Computed values

formula; space group; theory; result
Sc3CrO6; R-3, #148; r2SCAN meta-GGA; total magnetization 0.00 μB per formula unit
V2Ni3Pd2; C2/m, #12; r2SCAN meta-GGA; total magnetic moment per formula unit 0.00 μB
Pd2AgH; P-3m1, #164; GGA-PBEsol; net moment 0.00 μB/formula unit
indium antimonide (InSb); Pa-3, #205; GGA-PBEsol; net magnetic moment 0.00 μB per formula unit